DFT results

## Ir2NiMg (#8)
r2SCAN results
calculated energy gap: 0.00 eV

## RhBr3 (#163)
HSE06 results
calculated energy gap: 2.59 eV

## AgAlSnS4 (I-4)
DD-RSH-CAM results
calculated energy gap: 3.35 eV

## CdAgLaP2 (#156)
PBEsol+D3(BJ) results
calculated energy gap: 0.67 eV

## LuBaO6I (#149), under biaxial strain of +2% in the (0001) plane
r2SCAN results
calculated energy gap: 2.73 eV

## NiCo2Si3 (#12)
HSE06 results
calculated energy gap: 0.00 eV

## C11H11N3O (#4)
r²SCAN+rVV10 results
calculated energy gap: 2.33 eV

## Pb2Zn2S3Te (Amm2), at 3 GPa
r²SCAN+D3(BJ) results
calculated energy gap: 0.41 eV

## FeNaH3 (#194), spin-parallel state
HSE06 results
calculated energy gap: 0.00 eV

## Zn4Co3Rh (#123)
HSE06 results
remark: doubtful: the cell isn't fully relaxed
calculated energy gap: 0.00 eV

## Ta24Y7TlN48 (#8)
r²SCANh results
calculated energy gap: 1.46 eV

## C46H26Br6N8O12 (#2)
DD-r²SCANH results
calculated energy gap: 3.38 eV

## PdZnLa2O6 (#148)
HSE06 results
calculated energy gap: 3.05 eV

## WGaAlO6 (#163)
HSE06 results
calculated energy gap: 3.80 eV

## AlCo3 (#225), (110)-oriented surface, 5.9-Å-thick slab
HISS results
calculated energy gap: 0.00 eV

## NH3 (#19)
HSE06 results
calculated energy gap: 6.13 eV

## Mo2ZrSiC4 (#156), under biaxial strain of -1% in the (10-10) plane
HSE06 results
calculated energy gap: 0.00 eV

## In5La4S13 (#55)
HSE06 results
calculated energy gap: 0.00 eV

## Zn3Ni2Ti (#123)
HISS results
calculated energy gap: 0.00 eV

## TiYNO2 (#24)
PBEsol results
calculated energy gap: 1.38 eV

## VAm2O4 (#139)
HSE06 results
calculated energy gap: 0.69 eV

## ZrOSe (#129), lattice fixed to that of ZrOS
PBEsol results
remark: doubtful: the gap is so narrow that the bands may be crossed or inverted
calculated energy gap: 0.08 eV

## SrCeS3 (Pnma)
HSE06 results
calculated energy gap: 1.53 eV

## ZrCaN2 (#166), lattice fixed to that of SrZrN2
GW (G0W0@HSE06) results
calculated energy gap: 1.51 eV